DFT results

Fe2P-type Ni2P
functional: r2SCAN
constant-volume heat capacity at 50 K: 15.0 J/(mol K)
constant-volume heat capacity at 100 K: 37.8 J/(mol K)
constant-volume heat capacity at 200 K: 59.4 J/(mol K)
constant-volume heat capacity at 298 K: 66.9 J/(mol K)
constant-volume heat capacity at 600 K: 72.6 J/(mol K)
constant-volume heat capacity at 1000 K: 74.1 J/(mol K)
expt.: heat capacity 64.81 J/(mol K) (298 K)

BiAsO3 in P21/c
functional: r2SCAN+rVV10
constant-volume heat capacity at 50 K: 27.0 J/(mol K)
constant-volume heat capacity at 100 K: 52.0 J/(mol K)
constant-volume heat capacity at 200 K: 82.5 J/(mol K)
constant-volume heat capacity at 298 K: 99.5 J/(mol K)
constant-volume heat capacity at 600 K: 117.0 J/(mol K)
constant-volume heat capacity at 1000 K: 121.5 J/(mol K)

Zn5Al7 in Pmm2
functional: r2SCAN
E_above_hull: 36 meV atom⁻¹
cohesive energy per atom: 2.67 eV atom⁻¹
electronic density of states at the Fermi level N(EF): 0.33 per eV per atom
unrenormalized Sommerfeld coefficient γ0: 9.4 mJ/(mol K²)
crystal density: 4.63 g/cm³

YNi2Ga in R-3m
functional: PBEsol+DMFT
linear specific heat coefficient γ: 6.892 mJ/(mol K²)

Ca5Ni2As in I4/mcm
functional: r2SCAN
E_above_hull: 69 meV atom⁻¹
cohesive energy per atom: 3.26 eV atom⁻¹
electronic density of states at the Fermi level N(EF): 0.36 per eV per atom
unrenormalized Sommerfeld coefficient γ0: 6.80 mJ/(mol K²)
crystal density: 3.24 g/cm³

Sr8Ga2Sn in C2/m
functional: r2SCAN
E_above_hull: 41 meV atom⁻¹
cohesive energy per atom: 2.47 eV atom⁻¹
electronic density of states at the Fermi level N(EF): 0.39 per eV per atom
unrenormalized Sommerfeld coefficient γ0: 10.0 mJ/(mol K²)
crystal density: 3.70 g/cm³
ΔEf with SOC: -0.353 eV atom⁻¹

Zr6O in P-31m
functional: r2SCAN
phonon entropy at 50 K: 18.2 J/(mol K)
phonon entropy at 100 K: 71.4 J/(mol K)
phonon entropy at 200 K: 161.0 J/(mol K)
phonon entropy at 298 K: 223.3 J/(mol K)
phonon entropy at 600 K: 340.2 J/(mol K)
phonon entropy at 1000 K: 427.7 J/(mol K)

Y3AlO6 in Cmc21
functional: r2SCAN
constant-volume heat capacity at 50 K: 21 J/(mol K)
constant-volume heat capacity at 100 K: 71 J/(mol K)
constant-volume heat capacity at 200 K: 149 J/(mol K)
constant-volume heat capacity at 298 K: 189 J/(mol K)
constant-volume heat capacity at 600 K: 231 J/(mol K)
constant-volume heat capacity at 1000 K: 242 J/(mol K)

Mg4Ga2Bi in I-4m2
functional: r2SCAN
E_above_hull: 111 meV atom⁻¹
cohesive energy per atom: 2.23 eV atom⁻¹
electronic density of states at the Fermi level N(EF): 0.23 per eV per atom
unrenormalized Sommerfeld coefficient γ0: 3.71 mJ/(mol K²)
crystal density: 4.60 g/cm³
ΔEf with SOC: -0.100 eV atom⁻¹

La2Cu2Se5 in P42/m
functional: PBEsol+DMFT
linear specific heat coefficient γ: 9.234 mJ/(mol K²)

Fe2CoAlC in P4/mmm, under 3 GPa pressure
functional: PBEsol+DMFT
linear specific heat coefficient γ: 28.215 mJ/(mol K²)

Ba3ScTi2O9 in P-3m1
functional: r2SCAN
E_above_hull: 26 meV atom⁻¹
cohesive energy per atom: 6.31 eV atom⁻¹
electronic density of states at the Fermi level N(EF): 0.34 per eV per atom
unrenormalized Sommerfeld coefficient γ0: 12.0 mJ/(mol K²)
crystal density: 5.76 g/cm³

Sr2BiAlSe5 in Cmc21
functional: r2SCAN+rVV10
phonon entropy at 50 K: 54.9 J/(mol K)
phonon entropy at 100 K: 145.8 J/(mol K)
phonon entropy at 200 K: 274.5 J/(mol K)
phonon entropy at 298 K: 358.2 J/(mol K)
phonon entropy at 600 K: 511.2 J/(mol K)
phonon entropy at 1000 K: 624.6 J/(mol K)

CaCo2Si2N(100) surface in I4/mmm, slab thickness = 5.5 Å
functional: PBEsol+DMFT
linear specific heat coefficient γ: 20.304 mJ/(mol K²)

AgAuCl4 in C2/c
functional: r2SCAN+rVV10
constant-volume heat capacity at 50 K: 61.8 J/(mol K)
constant-volume heat capacity at 100 K: 100.2 J/(mol K)
constant-volume heat capacity at 200 K: 130.8 J/(mol K)
constant-volume heat capacity at 298 K: 140.4 J/(mol K)
constant-volume heat capacity at 600 K: 147.0 J/(mol K)
constant-volume heat capacity at 1000 K: 148.8 J/(mol K)

BaCo3(P2O7)2 in P21/c
functional: r2SCAN+U
phonon entropy at 50 K: 26 J/(mol K)
phonon entropy at 100 K: 97 J/(mol K)
phonon entropy at 200 K: 249 J/(mol K)
phonon entropy at 298 K: 378 J/(mol K)
phonon entropy at 600 K: 675 J/(mol K)
phonon entropy at 1000 K: 931 J/(mol K)

ordered LaCoSn0.5Si0.5 in P4mm
functional: PBEsol+DMFT
linear specific heat coefficient γ: 24.333 mJ/(mol K²)

glassy nickel-phosphorus (88 at.% Ni and 12 at.% P)
functional: r2SCAN
remark: a learned potential made the glass; some cells are partly ordered
vibrational entropy at 300 K: 3.57 k_B per atom
zero-point energy per atom: 37.9 meV atom⁻¹

PtPd5GeSi2(010) surface in Amm2, slab thickness = 11.2 Å
functional: PBEsol+DMFT
linear specific heat coefficient γ: 5.076 mJ/(mol K²)

Hf2CuZn3 in Fmmm
functional: r2SCAN
E_above_hull: 43 meV atom⁻¹
cohesive energy per atom: 3.73 eV atom⁻¹
electronic density of states at the Fermi level N(EF): 0.66 per eV per atom
unrenormalized Sommerfeld coefficient γ0: 9.36 mJ/(mol K²)
crystal density: 10.58 g/cm³
ΔEf with SOC: -0.228 eV atom⁻¹

Y4PtS2 in Cmcm
functional: r2SCAN
E_above_hull: 13 meV atom⁻¹
cohesive energy per atom: 5.73 eV atom⁻¹
electronic density of states at the Fermi level N(EF): 0.47 per eV per atom
unrenormalized Sommerfeld coefficient γ0: 7.70 mJ/(mol K²)
crystal density: 6.12 g/cm³
ΔEf with SOC: -1.716 eV atom⁻¹

HfO2 in C2/m
functional: PBEsol
min. optical phonon freq. at Γ (imag. as negative): 76.02 cm^-1
thermodynamic Grüneisen parameter γth at 300 K: 0.200
Cp at 300 K: 57.72 J/(mol K)
S(298.15 K): 63.03 J/(mol K)
expt.: HfO2 (phase not stated): heat capacity 60.3 J/(mol K) (298 K), standard entropy 59.44 J/(mol K) (298 K)

Cs2NaScP2 in Ibam
functional: r2SCAN+rVV10
phonon entropy at 50 K: 40.8 J/(mol K)
phonon entropy at 100 K: 96.6 J/(mol K)
phonon entropy at 200 K: 178.2 J/(mol K)
phonon entropy at 298 K: 232.8 J/(mol K)
phonon entropy at 600 K: 334.2 J/(mol K)
phonon entropy at 1000 K: 409.8 J/(mol K)

BaRu2O6 in P-31m
functional: r2SCAN
300 K volume: 15.04 Å3/atom
density at 300 K: 5.34 g/cm³
bulk modulus without zero-point or thermal effects: 90 GPa
volumetric elastic modulus at 0 K: 89 GPa
volumetric elastic modulus at 300 K: 88 GPa
heat capacity Cp at 300 K: 172.8 J/(mol K)